Calculations on K2PdH6 (Fm-3m) with r2SCAN shifted to the HSE06 gap yield a refractive index at long wavelengths of 1.77, an electronic permittivity of 3.12, a refractive index at 589 nm of 1.82, a Abbe number of 19, an onset of direct absorption at 1 per μm of 4.54 eV and a calculated onset above band gap of 0.14 eV.
With r2SCAN+U shifted to the HSE06 gap, we obtain for AgCoO3 (P-1) a refractive index at long wavelengths of 3.83, an electronic permittivity of 14.7, a refractive index at 589 nm of 3.72, a birefringence at long wavelengths of 1.419, a birefringence at 589 nm of 1.056 and an onset of direct absorption at 1 per μm of 1.09 eV.
Calculations on zirconium tungsten molybdate (ZrWMoO8) (R3) with r2SCAN shifted to the HSE06 gap yield a refractive index at long wavelengths of 2.05, an electronic permittivity of 4.21, a refractive index at 589 nm of 2.11, a birefringence at long wavelengths of 0.032, a birefringence at 589 nm of 0.034 and a Abbe number of 23.
Calculations on Dy4Bi2S9 (Pnma) with r2SCAN shifted to the HSE06 gap yield a refractive index at long wavelengths of 2.98, an electronic permittivity of 8.88, a refractive index at 589 nm of 3.39, a birefringence at long wavelengths of 0.148, a birefringence at 589 nm of 0.235 and an onset of direct absorption at 1 per μm of 2.08 eV.
With r2SCAN shifted to the HSE06 gap + SOC, we obtain for Ag2BiScS4 (P2/m) a refractive index at long wavelengths of 3.33, an electronic permittivity of 11.1, a refractive index at 589 nm of 4.53, a birefringence at long wavelengths of 0.351, a birefringence at 589 nm of 1.060 and an onset of direct absorption at 1 per μm of 1.99 eV.
Calculations on C20H12Cl4N2 (P21/c) with r2SCAN+rVV10 shifted to the HSE06 gap yield a refractive index at long wavelengths of 1.93, an electronic permittivity of 3.73, a refractive index at 589 nm of 2.08, a birefringence at long wavelengths of 0.581, a birefringence at 589 nm of 0.825 and an onset of direct absorption at 1 per μm of 3.01 eV.
Calculations on HfTiSnO6 (P42nm) with r2SCAN shifted to the HSE06 gap yield a refractive index at long wavelengths of 2.11, an electronic permittivity of 4.47, a refractive index at 589 nm of 2.17, a birefringence at long wavelengths of 0.116, a birefringence at 589 nm of 0.121 and a Abbe number of 27.
Calculations on PtTe2F (C2/m) with r2SCAN shifted to the HSE06 gap + SOC yield a refractive index at long wavelengths of 4.19, an electronic permittivity of 17.5, a refractive index at 589 nm of 4.21, a birefringence at long wavelengths of 1.524, a birefringence at 589 nm of 1.097 and an onset of direct absorption at 1 per μm of 0.55 eV.
With r2SCAN shifted to the HSE06 gap, we obtain for Ti2Rh2SbAs (Pm) a refractive index at long wavelengths of 3.93, an electronic permittivity of 15.4, a refractive index at 589 nm of 4.89, a birefringence at long wavelengths of 0.006, a birefringence at 589 nm of 0.041 and an onset of direct absorption at 1 per μm of 2.10 eV.